{"formula": "Mn3Ag4ZnO8", "sg": "C2/m, No. 12", "xc": "r2SCAN", "remark": "another spin order may be lower", "net magnetic moment [μB per formula unit]": 10.99}
{"formula": "α-lithium ditellurite", "xc": "r2SCAN", "net magnetic moment [μB per formula unit]": 0.00}
{"formula": "ZnIn2SnN4", "sg": "I-42m, No. 121", "xc": "HSE06", "net magnetic moment [μB per formula unit]": 0.00}
{"formula": "Bi2NBr2F", "sg": "P-4m2, No. 115", "xc": "r2SCAN+rVV10", "net magnetic moment [μB per formula unit]": 0.00}
{"formula": "CoCu", "sg": "Cmme, No. 67", "xc": "PBEsol", "remark": "another spin order may be lower", "net magnetic moment [μB per formula unit]": 1.71}
{"formula": "Ba5Nd3F19", "sg": "R3m, No. 160", "xc": "r2SCAN", "remark": "4f moments left out", "net magnetic moment [μB per formula unit]": 0.00}
{"formula": "Nowotny–Juza lithium zinc nitride", "xc": "HSE06", "net magnetic moment [μB per formula unit]": 0.00}
{"formula": "URu2Zn", "sg": "P4/mmm, No. 123", "xc": "r2SCAN", "net magnetic moment [μB per formula unit]": 0.31}
{"formula": "Cs2NaLiHfO4", "sg": "P-1, No. 2", "xc": "HSE06", "net magnetic moment [μB per formula unit]": 0.00}
{"formula": "CrCo2Ge", "sg": "Fm-3m", "xc": "BEEF-vdW", "net magnetic moment [μB per formula unit]": 4.0}
{"formula": "Li5Ag5Sc6In4O20", "sg": "C2/m, No. 12", "xc": "r2SCAN", "net magnetic moment [μB per formula unit]": 0.00}
{"formula": "LiAlSiO4", "sg": "Pc", "xc": "r2SCAN", "net magnetic moment [μB per formula unit]": 0.00}
{"formula": "ScFe2AlO6", "sg": "P4/mmm", "xc": "r2SCAN", "remark": "another spin order may be lower", "net magnetic moment [μB per formula unit]": 6.19}
{"formula": "AlWO4", "sg": "C2/m, No. 12", "xc": "r2SCAN+U", "net magnetic moment [μB per formula unit]": 0.00}
{"formula": "Ga24OsB7N32", "sg": "P1, No. 1", "xc": "r2SCAN", "remark": "the magnetic order is undecided", "net magnetic moment [μB per formula unit]": 1.00}
{"formula": "Cr3O2Cl2", "sg": "C2/m, No. 12", "xc": "r2SCAN+U+rVV10", "remark": "the magnetic order is undecided", "net magnetic moment [μB per formula unit]": 4.00}
{"formula": "Be2GeS4", "sg": "I-4", "xc": "r2SCAN", "net magnetic moment [μB per formula unit]": 0.00}
{"formula": "MnPd5", "sg": "P-62m, No. 189", "xc": "HSE06", "remark": "not the ground state", "net magnetic moment [μB per formula unit]": 5.94}
{"formula": "HfNb2Mn3", "sg": "P4/mmm, No. 123", "xc": "MS-PBEl", "net magnetic moment [μB per formula unit]": 0.00}
{"formula": "Na2TlPuI6", "sg": "R3", "xc": "r2SCAN+rVV10", "net magnetic moment [μB per formula unit]": 5.0}
{"formula": "Al4Si7P5", "sg": "P-4m2, No. 115", "xc": "r2SCAN", "net magnetic moment [μB per formula unit]": 0.00}
{"formula": "BaPuTiO6", "sg": "P-31c", "xc": "r2SCAN", "net magnetic moment [μB per formula unit]": 2.00}
{"formula": "Mn3Ir3Ge2B", "sg": "P-62m", "xc": "r2SCAN", "net magnetic moment [μB per formula unit]": 12.94}
{"formula": "TaNi5Pt6", "sg": "Cmmm, No. 65", "xc": "r2SCAN", "net magnetic moment [μB per formula unit]": 4.63}
{"formula": "SrNb5Se8", "sg": "C2/m, No. 12", "xc": "r2SCAN", "net magnetic moment [μB per formula unit]": 0.00}
{"formula": "VSnO4", "sg": "I41md", "xc": "LDA", "remark": "other calculations of this phase find no net moment", "net magnetic moment [μB per formula unit]": 1.00}
{"formula": "L12 MnPt3", "sg": "Pm-3m, No. 221", "xc": "PBEsol", "net magnetic moment [μB per formula unit]": 4.23}
{"formula": "Na2CdSnS4", "sg": "Pmn21", "xc": "r2SCAN", "net magnetic moment [μB per formula unit]": 0.00}
{"formula": "NbVO4", "sg": "Pmn21, No. 31", "xc": "TM", "remark": "another spin order may be lower", "net magnetic moment [μB per formula unit]": 2.00}
{"formula": "InMo2N3", "sg": "P21, No. 4", "xc": "r2SCAN+rVV10", "net magnetic moment [μB per formula unit]": 0.00}
{"formula": "BiRuFe2O6", "sg": "R3, No. 146", "xc": "revTPSS", "remark": "doubtful: the run may have ended in a false, metastable or unconverged electronic or spin state; another spin order may be lower", "net magnetic moment [μB per formula unit]": 0.85}
{"formula": "Mn2OsSi", "sg": "F-43m, No. 216", "xc": "PBEsol+SOC", "net magnetic moment [μB per formula unit]": 2.03}